Laboratory data

Task: give the experimental result for TiBe2 (Fd-3m, cubic Laves phase, fit with spin-fluctuation T^2 lnT term).
Answer: Sommerfeld coefficient 56.34 mJ/(mol K²)

Q: What Sommerfeld coefficient has been measured for Cu (low temperature)?
A: 0.69 mJ/(mol K²).

Q: What Sommerfeld coefficient has been measured for UPt3 (extrapolated to 0 K)?
A: 448 mJ/(mol K²).

Q: What Sommerfeld coefficient has been measured for CeCu2Si2?
A: 1000 mJ/(mol K²).

Q: What Sommerfeld coefficient has been measured for AgMo6S8 (Chevrel phase, normal state at 60 kOe, extrapolated to 0 K)?
A: 41 mJ/(mol K²).

Q: What Sommerfeld coefficient has been measured for Re0.30Os0.70 (P63/mmc, A3 (hcp))?
A: 1.86 mJ/(mol K²).

Q: What Sommerfeld coefficient has been measured for Nb0.15Ta0.85?
A: 5.99 mJ/(mol K²).

Q: What Sommerfeld coefficient has been measured for HfZn2 (cubic Laves phase (MgCu2 type), zero field)?
A: 19.8 mJ/(mol K²).

Q: What Sommerfeld coefficient has been measured for YNi3.5Al1.5 (polycrystal, under 2% second phase)?
A: 13.74 mJ/(mol K²).

Q: What Sommerfeld coefficient has been measured for SmTi2Al20 (Fd-3m, CeCr2Al20 type, heavy-fermion ordered state, below transition)?
A: 150 mJ/(mol K²).

Task: give the experimental result for UBe13.
Answer: Sommerfeld coefficient 1100 mJ/(mol K²)

Q: What Sommerfeld coefficient has been measured for Pd?
A: 10 mJ/(mol K²).